At the r²SCAN level, Ga2Ru3Y5 [I2_13] shows a D(EF) of 0.57 per eV per atom.
According to r²SCAN and r²SCAN+rVV10, AsOSbSr4 [I4mm] has a refractive index for light polarized perpendicular to the c axis of 2.647 and a n (E ∥ c) of 2.582.
At the r²SCAN level, CGaTi3 [Pm-3m] (+3% biaxial strain in the (001) plane) shows a DOS near EF (about ±0.2 eV) of 0.670 states/eV per atom, a strain energy per atom of 28.84 meV atom⁻¹ and a mean in-plane normal stress in the tension-positive convention of 10.07 GPa.
At the r²SCAN+rVV10 level, C16H10Br2O3 [P-1] shows a formation enthalpy of -0.11 eV atom⁻¹.